Computed values

crystal; space group; theory; net magnetic moment [μB/formula unit]
Cd3 Se2 Te2 Zn1; Pc, monoclinic; r2SCAN meta-GGA; 0.00